{"compound": "HfGeO₄", "space_group": "Pnc2", "method": "DFT-PBE", "remark": "doubtful", "unit cell volume (Z = 2) [Å³]": 130.6, "volume per atom [Å³]": 10.88}
{"compound": "SrBi₂O₆", "space_group": "P3̄1m", "method": "DFT-r2SCAN", "conventional cell volume [Å³]": 144.4, "number of formula units Z": 1}
{"compound": "ZrN", "space_group": "P6₃/mmc", "method": "DFT-PBE", "cell volume [Å³]": 48.54, "number of atoms in the cell": 4}
{"compound": "YMnAl₃", "space_group": "Pm3̄m", "method": "PET-OMat-S (machine-learned potential)", "unit-cell volume [Å³]": 94.08, "number of formula units Z": 1, "volume per atom [Å³]": 18.82}
{"compound": "MgHg₂Zn₃Te₆", "space_group": "P3m1", "method": "DFT-HSE06", "cell volume V (Z = 1) [Å³]": 382.4}
{"compound": "Hf₉Si₈N₁₆", "space_group": "P6̄2m", "method": "DFT-r2SCAN", "unit cell volume [Å³]": 412.5, "number of formula units Z": 1, "volume per atom [Å³]": 12.50}
{"compound": "Ba₃HfSn₂O₉", "space_group": "P4/mmm", "method": "DFT-r2SCAN", "volume of the conventional unit cell (Z = 1) [Å³]": 213.6}
{"compound": "RbBiO₂", "space_group": "R3̄m", "method": "DFT-r2SCAN", "volume of the unit cell (hexagonal axes) [Å³]": 223.0, "number of atoms in the cell": 12, "volume per atom [Å³]": 18.58}
{"compound": "IrCuAl₂", "space_group": "P4/mmm", "method": "DFT-PBE", "unit-cell volume (Z = 1) [Å³]": 54.10}
{"compound": "ordered CdSe₀.₅Te₀.₅", "space_group": "Pmn2₁", "method": "PBEsol+D3", "cell volume (8 atoms) [Å³]": 242.4}
{"compound": "Ti5Nb3", "space_group": "P4/mmm", "method": "DFT-r2SCAN", "cell volume V [Å³]": 139.3, "number of atoms in the cell": 8}
{"compound": "Hf2Ti3CN4", "space_group": "I4mm", "method": "DFT-PBEsol", "cell volume V (Z = 2) [Å³]": 207.6, "volume per atom [Å³]": 10.38}
{"compound": "CsAgPuCl₆", "space_group": "P3̄1c", "method": "r²SCAN+U", "cell volume (18 atoms) [Å³]": 654.7}
{"compound": "La₆Cu₇ScO₁₄", "space_group": "R3̄", "method": "r²SCANh", "volume of the unit cell (hexagonal axes) [Å³]": 1443, "number of formula units Z": 3}
{"compound": "GeSi₉C₂", "space_group": "P3m1", "method": "rev-vdW-DF2", "unit cell volume [Å³]": 218.4, "number of formula units Z": 1}
{"compound": "Ag2CdGeSSe3", "space_group": "Cm", "method": "PET-OMAD-S+D3(BJ) (machine-learned potential)", "cell volume V [Å³]": 382.4, "number of atoms in the cell": 16, "volume per atom [Å³]": 23.90}